Q: What does r2SCAN meta-GGA give for ThBi (Pm-3m)?
A: The conventional cell volume (2 atoms) is 61.82 Å³.

Q: What does r2SCAN meta-GGA give for manganese sulfide (I$\bar{4}$m2, No. 119)?
A: The unit cell volume is 85.17 Å³ and the number of atoms in the cell is 4.

Q: What does EAM (force field) give for Co2PtPdNi4 (Pmmm)?
A: The conventional cell volume (8 atoms) is 94.73 Å³ and the volume per atom is 11.84 Å³.

Task: estimate the PBE+D3(BJ) result for GaAlAsBi (R3m, No. 160).
Answer: volume of the conventional unit cell (hexagonal axes) 332.3 Å³ and number of atoms in the cell 12